First-principles data

## YH<sub>2</sub>F (#123)
vdW-DF-C09 results
cell volume V: 77.26 Å³
number of formula units Z: 1

## AgSnBi (F-43m)
DFT (r2SCAN) results
volume of the unit cell: 329.1 Å³
number of atoms in the cell: 12

## HfZrIr<sub>2</sub>As<sub>2</sub> (#115)
r2SCAN+rVV10 results
unit cell volume: 113.1 Å³
number of formula units Z: 1
volume per atom: 18.84 Å³

## RhTaO4 (I41md)
MACE-MPA-0 (machine-learned potential) results
unit cell volume: 278.7 Å³
number of formula units Z: 4